First-principles data

Within r2SCAN, the (010) surface of RuBe3 (space group Pnma) is found to have a work function of 4.10 eV.

Within r2SCAN, hexagonal YPd$_{2}$Ga$_{3}$(0001) (space group P6/mmm) (YPd$_{2}$-terminated, with 3 Ga beneath) is found to have a work function of 4.09 eV.

Within r2SCAN, tetragonal FeSb$_{2}$O$_{6}$ (space group P4$_{2}$/mnm) is found to have a shear modulus of 97 GPa and a Young's modulus of 250 GPa.

Within HSE06, AlTi2O4 (space group I-4) is found to have a sizes of the largest moments within atomic spheres (Ti) of 0.91 μB.

monoclinic C$_{14}$H$_{20}$N$_{2}$S$_{2}$ (space group P2$_{1}$/c) was studied in r2SCAN, where its r2SCAN gap without the coupling equals 2.60 eV.

Within r2SCAN, SrLaMgTaO6 (space group Pc) is found to have an elastic constant (C11) of 276 GPa, an elastic constant (C12) of 93.2 GPa, an elastic constant (C13) of 112 GPa, an elastic constant (C22) of 234 GPa, an elastic constant (C23) of 91.1 GPa and an elastic constant (C33) of 250 GPa.

monoclinic ordered InP$_{0.5}$Sb$_{0.5}$ (space group Cm) was studied in SevenNet-l3i5 (machine-learned potential), where its volume equals 31.3 Å³ per atom.

rhombohedral CsLa$_{3}$SnTe$_{3}$(11-20) (space group R3m) was studied in r2SCAN, where its surface energy equals 0.64 J/m².

rhombohedral CaSb$_{2}$Te$_{4}$ (space group R-3m) was studied in r²SCAN+rVV10 (remark: without LO-TO splitting), where its top optical phonon equals 206 cm⁻¹.

orthorhombic U$_{3}$Co$_{2}$Si$_{7}$ (space group Cmmm) was studied in r2SCAN, where its net moment equals 0.00 μB per atom.

Within r2SCAN, monoclinic CoTi$_{2}$Se$_{4}$ (space group C2/m) is found to have a largest atomic moment of 1.84 μB, a magnetisation of 0.00 T, a size of the spin polarisation at Fermi level of 0.00 % and a lead of parallel spins over the best other order of -8 meV per magnetic atom.

Within r2SCAN, monoclinic PbTi$_{2}$O$_{6}$ (space group C2/m) is found to have an isochoric specific heat at 298 K of 0.429 J/(g K).

rhombohedral IrPd$_{2}$Sn$_{4}$ (space group R-3m) was studied in r2SCAN (remark: metallic, and in good metals electrons carry most of the heat), where its bulk over shear modulus equals 2.89, its longitudinal sound speed equals 4.07 km/s, its transverse sound speed equals 1.98 km/s, its mean sound speed equals 2.22 km/s, its Debye temperature equals 240 K and its minimum lattice thermal conductivity equals 0.59 W/(m K).

Within HSE06, rhombohedral FeVF$_{6}$ (space group R-3) is found to have a calculated band gap of 2.52 eV.

Within r²SCANh, CsLuGeO4 (space group Pna21) is found to have a volume of 20.6 Å³ per atom.

hexagonal YHg$_{2}$ (space group P6/mmm) was studied in r2SCAN, where its magnetisation equals 0.040 T and its spin polarisation at Fermi level equals 31 %.

Within r2SCAN, Mg4RhPt2Au (space group R-3m) is found to have a plasma frequency of 6.25 eV, a rms Fermi velocity of 6.99 ×10⁵ m/s, a resistivity times mean free path of 9.67 ×10⁻¹⁶ Ω m², a lowest plasma frequency of 6.11 eV, a highest plasma frequency of 6.32 eV and a resistivity times mean free path along best axis of 9.56 ×10⁻¹⁶ Ω m².

monoclinic Ca$_{2}$Cd$_{3}$Se$_{4}$Te (space group Cm) (+0.75% uniaxial strain along [100]) was studied in r2SCAN (remark: without LO-TO splitting), where its top optical phonon equals 202 cm⁻¹.

orthorhombic MgLaLuO$_{4}$ (space group Aem2) (at 2 GPa) was studied in r2SCAN (remark: doubtful), where its hole mass (harmonic mean over directions) equals 1.840 m_e.

monoclinic TiAs$_{2}$O$_{7}$ (titanium pyroarsenate) (space group C2/c) was studied in r2SCAN, where its bulk modulus equals 92 GPa.

tetragonal Co$_{4}$Ga(1 0 1) (space group I4/m) (terminated by a half-occupied layer of Ga, with Co beneath) was studied in r2SCAN, where its work function equals 4.56 eV.

Within r2SCAN, monoclinic Sr$_{3}$Zn$_{2}$Ge$_{2}$ (space group C2/m) is found to have a field gradient Vzz (Zn) of 10.4 ×10²¹ V/m², a field gradient's asymmetry (Zn) of 0.29, a quadrupole coupling size (Zn) of 30.6 MHz, a highest NQR line (Zn) of 9.03 MHz, a field gradient Vzz (Ge) of 13.3 ×10²¹ V/m² and a field gradient's asymmetry (Ge) of 0.33.

Within r2SCAN, orthorhombic Y$_{2}$Zn$_{3}$Sn$_{3}$ (space group Pmmm) is found to have a bulk modulus of 67 GPa.

Within r²SCAN+SOC, rhombohedral Zr$_{2}$Ti$_{2}$Ru$_{3}$N$_{7}$ (space group R3m) (-1% biaxial strain in the (0001) plane) is found to have a density of states within about 0.4 eV of the Fermi level of 0.319 states/eV per atom.

CrPt12Cu3 (space group P4/mmm) was studied in r2SCAN, where its states at the Fermi level per eV per atom of its element (Cr 3d) equals 1.29, its states at the Fermi level per eV per atom of its element (Pt 5d) equals 0.90 and its states at the Fermi level per eV per atom of its element (Cu 3d) equals 0.26.

tetragonal NbGeP (space group P4/nmm) was studied in PET-MAD-S 1.6 (machine-learned potential) (remark: without LO-TO splitting), where its top optical phonon equals 325 cm⁻¹.

Ag7PbP3S12 (space group P21/c) was studied in vdW-DF2 (remark: it relaxed far from the starting structure), where its energy of formation equals -0.28 eV per atom.

Ag3FeBr2F6 (space group C2) was studied in r²SCAN+U, where its volume equals 17.3 Å³ per atom.

Within r2SCAN, tetragonal YRh$_{3}$As (space group I4mm) is found to have a density of 9.10 g/cm³, an energy above competing phases of 38 meV/atom, a cohesive energy of 5.43 eV/atom and a states at Fermi level of 0.46 per eV per atom.

Pca21 ZrO2(100) on Im-3m Ta(100) was studied in r²SCAN+rVV10 (remark: this method missed its lab check), where its static permittivity of the film's bulk crystal along the normal equals 21.5 and its electronic permittivity of the film's bulk crystal along the normal equals 4.96.

Within r2SCAN, Al3BN4 (space group Cm) is found to have a density of 3.30 g/cm³.

monoclinic Zn$_{3}$Mn$_{3}$O$_{8}$(2 0 -1) (space group C2/m) (terminated by a half-occupied layer of Zn, with Zn and O beneath) was studied in r2SCAN, where its surface energy equals 1.26 J/m².